Simulation summary

Calculations on Pb2Ga(SeO3)2BrF2 [P21, #4] with r²SCAN yield a field gradient Vzz (Ga) of -5.47 ×10²¹ V/m², a field gradient's asymmetry (Ga) of 0.35, a quadrupole coupling size (Ga) of 22.6 MHz, a highest NQR line (Ga) of 11.5 MHz, a field gradient Vzz (Br) of -2.54 ×10²¹ V/m² and a field gradient's asymmetry (Br) of 0.93. With r²SCAN+SOC, we obtain for TiFe4Si2 [P42/mnm, #136] a magnetic anisotropy constant of -1.53 MJ/m³, a magnetic anisotropy energy of -0.21 meV per magnetic atom and a spin magnetisation of 1.15 T. Calculations on La2IrPt3Ge4 [P-4m2] with r²SCAN yield a resistivity times mean free path along worst axis of 56.4 ×10⁻¹⁶ Ω m² and a spin polarisation of current of 0.0 %. With r²SCAN, we obtain for AgCO3 [C2/c, #15] an electron density of states mass of 19 m_e, an effective density of conduction states at 300 K of 2e+21 per cm³, a distance to the next conduction band of its spin of 0.00 eV, a hole mass of 1.6 m_e, a hole density of states mass of 5.4 m_e and an effective density of valence states at 300 K of 3.2e+20 per cm³.